{"formula": "orthorhombic Mn3Sb", "sg": "Cmcm", "case": "double counting: fixed, bands: r2scan, kelvin: 600", "xc": "r2SCAN+DMFT at 600 K with a fixed double counting, paramagnetic, with an assumed rate for phonons", "resistivity at 600 K by DMFT [μΩ cm]": 247, "paramagnet's Seebeck coefficient at 600 K by DMFT [μV/K]": -8}